CdGa4P4Se (R3m)
functional: PET-MAD-S 1.6 (machine-learned potential)
frequency of the lowest Γ-point optical mode (negative values denote imaginary frequencies): 36.38 1/cm

Hf₂GeS₄Se₂ (#8)
functional: HSE06+D3(BJ)
frequency of the lowest Γ-point optical mode (negative values denote imaginary frequencies): 55.94 1/cm

Ta₂AgBr₁₂ (#2)
functional: r2SCAN+D3(BJ)
frequency of the lowest Γ-point optical mode (negative values denote imaginary frequencies): 28.82 1/cm

magnesium tin nitride (#8)
functional: r2SCAN meta-GGA
frequency of the lowest Γ-point optical mode (negative values denote imaginary frequencies): 106.2 1/cm

carbon dioxide (#62), external pressure of 1 GPa
functional: rVV10
frequency of the lowest Γ-point optical mode (negative values denote imaginary frequencies): 52.64 1/cm

Ni₂AlSi (#225), at the lattice parameters of Ru₂AlSi
functional: SevenNet-l3i5 (machine-learned potential)
frequency of the lowest Γ-point optical mode (negative values denote imaginary frequencies): -45.13 1/cm

LiAg3 (Pm-3m)
functional: rev-vdW-DF2
frequency of the lowest Γ-point optical mode (negative values denote imaginary frequencies): 101.4 1/cm

ScAgSe2 (R3m)
functional: DFT (PBEsol)
frequency of the lowest Γ-point optical mode (negative values denote imaginary frequencies): 56.09 1/cm
average ε_∞: 10.49
mean long-wavelength refractive index: 3.239

Na₂PtI₆ (#148), uniaxial strain ε = +3% along [11-20]
functional: HSE06+D3(BJ)
frequency of the lowest Γ-point optical mode (negative values denote imaginary frequencies): 38.76 1/cm

Ta₅Pt (#65)
functional: r2SCAN meta-GGA
frequency of the lowest Γ-point optical mode (negative values denote imaginary frequencies): 82.16 1/cm

TaMoInC (#187)
functional: DFT (PBEsol)
frequency of the lowest Γ-point optical mode (negative values denote imaginary frequencies): 59.23 1/cm
e-ph resistivity at 300 K (I ∥ ab): 22.99 μΩ·cm
c-axis resistivity due to electron-phonon scattering at 300 K: 129.0 μΩ·cm
EPC constant λ: 0.528
electronic mean free path at T = 300 K: 4.429 nm

InAlPAs (#25)
functional: DFT (PBEsol)
frequency of the lowest Γ-point optical mode (negative values denote imaginary frequencies): 76.16 1/cm
mean κ_lat (T = 300 K): 24.37 W/m·K
isotropic average of the lattice thermal conductivity tensor at 300 K in the absence of isotopic disorder: 24.43 W/m·K

In₃AlP₃Sb (#160)
functional: DFT (PBEsol)
frequency of the lowest Γ-point optical mode (negative values denote imaginary frequencies): 53.05 1/cm

Hf2Nb2CN3 (Pmm2)
functional: PET-OMat-S (machine-learned potential)
frequency of the lowest Γ-point optical mode (negative values denote imaginary frequencies): -97.34 1/cm

RuAl₂ (#70)
functional: DFT-LDA
frequency of the lowest Γ-point optical mode (negative values denote imaginary frequencies): 135.5 1/cm

CdMg₄S₄Se (#119), -4.5% (110) biaxial strain
functional: r2SCAN meta-GGA
frequency of the lowest Γ-point optical mode (negative values denote imaginary frequencies): 51.05 1/cm
average ε_∞: 4.211
mean long-wavelength refractive index: 2.052